First-principles data

| compound | space group | case | method | remark | result |
|---|---|---|---|---|---|
| Ag2CdSiSe3Te | Cm | +1.5% biaxial strain in the (100) plane | HSE06 hybrid DFT | - | lowest zone-center optical phonon frequency (negative if imaginary) 32.12 cm⁻¹ |
| Rb2GeCl2Br4 | C2/m | - | PET-MAD-S 1.6+D3(BJ) (machine-learned potential) | doubtful | lowest zone-center optical phonon frequency (negative if imaginary) 28.48 cm⁻¹ |
| tetragonal SrCuO2 | - | +0.8% biaxial strain in the (001) plane | optPBE-vdW | - | lowest zone-center optical phonon frequency (negative if imaginary) 138.0 cm⁻¹ |
| Nb5Cu | Cmmm | - | HISS | - | lowest zone-center optical phonon frequency (negative if imaginary) 113.5 cm⁻¹ |
| AgInSnO4 | I-4 | - | DFT (PBEsol) | - | lowest zone-center optical phonon frequency (negative if imaginary) 33.88 cm⁻¹ |
| BaNi2P2 | I4/mmm | - | AM05 | - | lowest zone-center optical phonon frequency (negative if imaginary) 107.0 cm⁻¹ |
| GdCuGe | P63/mmc | - | DFT (PBEsol) | - | lowest zone-center optical phonon frequency (negative if imaginary) -48.67 cm⁻¹ |
| HfMoS3Te | P3m1 | - | rev-vdW-DF2 | - | lowest zone-center optical phonon frequency (negative if imaginary) 26.28 cm⁻¹ |
| ScAsSe3 | P21/m | - | DFT (PBEsol) | - | lowest zone-center optical phonon frequency (negative if imaginary) 53.14 cm⁻¹ |
| Cs2PoBrCl5 | I4mm | - | r²SCAN+D3(BJ)-ATM | - | lowest zone-center optical phonon frequency (negative if imaginary) 38.23 cm⁻¹; mean electronic dielectric constant ε∞ 3.202; directionally averaged long-wavelength refractive index 1.789; extraordinary minus ordinary refractive index 0.039 |
| MgYZn2Ga | I-4m2 | - | HSE06 hybrid DFT | - | lowest zone-center optical phonon frequency (negative if imaginary) 92.40 cm⁻¹ |
| ordered InP0.2As0.4Sb0.4 | Imm2 | +2.4% shear strain between [100] and [001] | DFT (PBEsol) | - | lowest zone-center optical phonon frequency (negative if imaginary) 37.21 cm⁻¹ |
| Sr2BaAl | P4mm | - | r2SCAN meta-GGA | - | lowest zone-center optical phonon frequency (negative if imaginary) 49.65 cm⁻¹ |
| ordered Sc0.6In0.4N | R-3m | - | r2SCAN meta-GGA | - | lowest zone-center optical phonon frequency (negative if imaginary) 85.71 cm⁻¹; phonon thermal conductivity perpendicular to the c-axis at 300 K 13.02 W/m·K |
| VPtNi | P-6m2 | - | DFT (PBEsol) | - | lowest zone-center optical phonon frequency (negative if imaginary) 78.54 cm⁻¹ |
| Pb2Sb2STe4 | R3m | - | r²SCAN+rVV10 | - | lowest zone-center optical phonon frequency (negative if imaginary) 20.79 cm⁻¹ |
| ordered PtSSe0.5Te0.5 | Pm | - | rVV10 | - | lowest zone-center optical phonon frequency (negative if imaginary) 93.27 cm⁻¹ |
| ordered In0.25Al0.75Sb0.5P0.5 | P3m1 | +0.5% uniaxial strain along [1-100] | DFT (PBEsol) | - | lowest zone-center optical phonon frequency (negative if imaginary) 37.72 cm⁻¹ |
| TaNbPd10 | C2/m | - | r2SCAN meta-GGA | - | lowest zone-center optical phonon frequency (negative if imaginary) 71.84 cm⁻¹ |
| ordered MoGe0.5Sn0.5 | R-3m | - | r2SCAN meta-GGA | - | lowest zone-center optical phonon frequency (negative if imaginary) -43.66 cm⁻¹ |
| LuSbCl6 | C2 | - | PBEsol+D3(BJ) | - | lowest zone-center optical phonon frequency (negative if imaginary) 22.15 cm⁻¹ |
| Cs5CuSbAs | R3m | - | HSE06 hybrid DFT | - | lowest zone-center optical phonon frequency (negative if imaginary) 27.92 cm⁻¹ |
| BaAuIn2Ge | I4mm | - | DFT (PBEsol) | - | lowest zone-center optical phonon frequency (negative if imaginary) 57.20 cm⁻¹; phonon contribution to the basal-plane electrical resistivity at 300 K 18.67 μΩ-cm; ρph(300 K) along c 50.45 μΩ-cm; λep 0.382; average distance an electron travels between collisions at 300 K 9.460 nm |
| TaNbSiC3 | P3m1 | on the lattice of TaCrSiC3 | PET-OMat-S (machine-learned potential) | - | lowest zone-center optical phonon frequency (negative if imaginary) 46.19 cm⁻¹ |